Crystal & Symmetry & System & Functional & Computed smallest direct gap [eV] \\
\hline
Be$_3$SeTe$_2$ & Cc, no. 9 & - & DFT-HSE06 & 3.109 \\
BaBr$_2$H$_4$O$_2$ & C2/c, no. 15 & (0 0 1) surface plane, d$_{slab}$ = 11.4 Å & DFT-HSE06 & 5.579 \\